ZrWC₂ (P6̄m2) | PBEsol | lowest zone-center optical phonon frequency (negative if imaginary): 166.4 1/cm | ρ_ab (phonon-limited, 300 K): 30.62 uOhm cm | ρ_c (phonon-limited, 300 K): 15.85 uOhm cm | electron-phonon mass enhancement parameter λ: 0.293 | electron mean free path λ (300 K): 13.20 nm
CrB-type NiB, (100) plane strained biaxially by -2.4%, remaining dimensions unchanged | PET-OMAD-S (machine-learned potential) | E(ε) − E(0): 19.06 meV per atom | mean biaxial stress (tension positive): -16.99 GPa
RuIrAgMo (P3m1) | PET-MAD-S 1.6 (machine-learned potential) | lowest zone-center optical phonon frequency (negative if imaginary): 53.64 1/cm
alpha-Si₃N₄, under uniaxial strain of -0.5% in the [112̄0] direction | PBEsol (remark: doubtful) | directionally averaged hole effective mass (harmonic mean): 1.380 m_e
KCdAs (P4/nmm) | r2SCAN | volume: 27.6 Å^3/atom
NaRh₂GeAs (Pnma) | PBEsol | magnetization M: 0.00 Bohr magnetons per atom
YbPdPb (P-62m) | r2SCAN | magnetization M: 0.00 Bohr magnetons per atom
Zr2N (P42/mnm) | r2SCAN | ρ_ph(300 K) along the most conductive axis: 15.67 uOhm cm
GdCmO3 (P-3m1) | HSE06 | computed E_g (direct): 4.71 eV
CaSiBr (P6₃/mmc) | r²SCAN+rVV10 | computed energy band gap: 0.00 eV
K₂NiPt₂Te₄ (Fmmm) | r²SCAN+rVV10 | magnetization M: 0.00 Bohr magnetons per atom
boron-doped silicon with a dopant concentration of 10^20 cm⁻³, grown at 1200 °C under a hydrogen partial pressure of 10^−4 bar | HSE (25% exact exchange in Si, 33% in Ge) defect energies in mass action | log₁₀ of the hole density in cm⁻³: 20.00 | thermodynamic supersaturation: 0.175 eV
CuAu-ordered GaAlAs₂ (P4̄m2) | GFN1-xTB (tight binding) | volume: 22.8 Å^3/atom
TaW (P4/nmm) | PBEsol | volume: 16.6 Å^3/atom
CsMn₄N₃ (P4/mmm) | r2SCAN | computed energy band gap: 0.59 eV
ZrSiC₂ (P3m1) | PET-OMat-S (machine-learned potential) | Voigt–Reuss–Hill shear modulus: 57.26 GPa | Hill-averaged Young's modulus: 153.5 GPa | elastic stiffness coefficient c11: 265.6 GPa | elastic stiffness coefficient c12: 99.56 GPa | elastic stiffness coefficient c13: 117.0 GPa | elastic stiffness coefficient c33: 247.2 GPa
TiVC₂ (P4/mmm) | PBEsol | bulk resistivity at room temperature: 27.7 uOhm cm
MoTe2, doped with 10^16.5 cm⁻³ Ti, grown at 725 °C with anion share 1 | VASP (PBEsol with hybrid band edges) | log₁₀ of the hole density in cm⁻³: 16.42 | thermodynamic supersaturation: -0.682 eV
Ni₅Si₂Te₈ (R3̄m) | r²SCAN+rVV10 | magnetization M: 0.00 Bohr magnetons per atom
2H-WSe₂ | HSE06 | computed E_g (direct): 1.97 eV; vs observed: smallest direct gap 1.78 eV (2H, single crystal, 117 K, A exciton series limit, n = 2 to 5, thickness above 200 nm, exciton absorption series)
Hg₂Te₂O₇ (Imm2) | r²SCANh | computed E_g (direct): 1.54 eV | bandgap calculated with spin–orbit coupling (SOC): 1.32 eV | crystal density: 8.56 g cm⁻³ | E_hull (compound itself excluded from the hull): 91 meV per atom
TmAl₂ (Fd3̄m) | r2SCAN | crystal density: 6.35 g cm⁻³ | E_hull (compound itself excluded from the hull): -91 meV per atom | electronic DOS g(E_F): 0.60 per eV per atom; vs observed: density 6.286 g/cm³ (X-ray density)
ZrGa₂Al (I4/mmm) | phonons alone in PBEsol, at 300 K | electron mean free path at 300 K: 18.8 nm
InAl₂N₃ (P3m1) | LDA | computed energy band gap: 1.33 eV
Be₂CoCrO₄ (R3̄m) | r²SCAN+U | enthalpy of formation: -2.29 eV/atom
Hg₆(PF₆)Te₄F₃ (P1) | r²SCAN with independent particles and HSE06's gap, where absorption reaches 1 per μm (remark: 0.54 eV above the gap) | absorption onset (α = 1 μm⁻¹): 3.92 eV
RbAu₂Br₅Cl₂ (C2/c) | HSE06 | computed E_g (direct): 1.65 eV
Rb₂Sr₂W₂O₉ (P3̄m1) | r²SCANh | computed E_g (direct): 3.64 eV | bandgap calculated with spin–orbit coupling (SOC): 3.52 eV | crystal density: 6.49 g cm⁻³ | E_hull (compound itself excluded from the hull): 44 meV per atom
TiTc₂O₆ (P3̄1m) | r2SCAN | crystal density: 5.98 g cm⁻³ | E_hull (compound itself excluded from the hull): 40 meV per atom | crystal binding energy relative to isolated atoms: 5.99 eV/atom
Rb2ZrAs2 (Ibam) | HSE06 with spin-orbit coupling | HSE06+SOC band gap: 1.20 eV | VBM spin splitting (HSE06): 0.000 meV | α_R (VBM, HSE06): 0.00 eV Å | spin splitting at the bottom of the conduction band with the HSE06 hybrid functional: 0.000 meV | HSE06 conduction-band-edge Rashba constant: 0.00 eV Å | valley splitting at the valence band maximum (HSE06): 0.000 meV
SiC: 4H-SiC with 2 N added and 3 C removed, in charge state +2, structure d5e3aa | Our DFT code (PBEsol) | relative energy (starting structure = 0): -0.18 eV
SrRu₂Si₂ (I4/mmm) | PBE | magnetization M: 0.00 Bohr magnetons per atom